Calculated properties

## CaNi2Si2N (space group I4/mmm)
MS-PBEl results
unit cell volume (12 atoms): 165.8 Å³

## Na3 O4 V1 (space group I-43m)
DFT-r2SCAN results
unit cell volume (Z = 2): 200.6 Å³